Calculated properties

Within DFT-r2SCAN, NaAlSe₂ [I4/mcm, #140] is found to have a phonon entropy at 50 K of 22.0 J/(mol K), a phonon entropy at 100 K of 57.2 J/(mol K), a phonon entropy at 200 K of 109.6 J/(mol K), a phonon entropy at 298 K of 145.6 J/(mol K), a phonon entropy at 600 K of 212.4 J/(mol K) and a phonon entropy at 1000 K of 262.8 J/(mol K).